DFT results

compound, space group, system, method, remark, result, experiment
magnetite (Fe3O4), "Fd-3m, #227", -, B3LYP, -, Fe spin magnetic moment ms 3.92 μ_B, "ordered moment 3.82 μB (for Fe, A site, polarized neutron diffraction)"
wurtzite InSb, -, Ga(i) defect, "the study of a defect (r²SCAN+rVV10, against HSE06's band edges)", -, "defect formation energy (DFE) with EF at the center of the band gap, under defect-favoring growth conditions 0.88 eV; formation energy of the interstitial with the Fermi level at midgap, referenced to the pure element 0.84 eV", -
C8H7N3O, P21/c, -, r²SCAN+rVV10 shifted to the HSE06 gap, -, direct absorption onset at α = 1 μm⁻¹ 4.30 eV; theoretical optical absorption onset relative to Eg 0.06 eV; direct absorption onset at α = 10 μm⁻¹ 4.31 eV; coefficient of direct absorption for 589 nm light 0.00 per μm; maximum theoretical PV efficiency for a 0.5-micrometer-thick absorber (direct absorption only) 0.0 %, -
cubic CsMnF3, "Pm-3m, #221", -, r²SCAN+U, without LO-TO splitting, maximum zone-center phonon frequency (no LO-TO splitting) 309 cm⁻¹, -
orthorhombic Ta3AuN, "Cmcm, #63", -, r2SCAN meta-GGA, -, average QTAIM atomic volume of Ta 14.6 Å³; average QTAIM atomic volume of Au 21.5 Å³; average QTAIM atomic volume of N 9.8 Å³, -
orthorhombic Cd2ZnS3, "Imm2, #44", "(100) facet, Cd2ZnS3-terminated, with Cd2ZnS3 beneath, from the bulk band edges", HSE06 hybrid DFT, -, E_vac − E_CBM 4.27 eV, -
orthorhombic YCuSnSe2S, "Cmcm, #63", -, r2SCAN meta-GGA, -, magnitude of the S quadrupole coupling constant 10.3 MHz; highest-frequency S NQR line 5.48 MHz, -
HfTi5Sn4, P4/m, -, r2SCAN meta-GGA, -, formation energy -0.29 eV/atom, -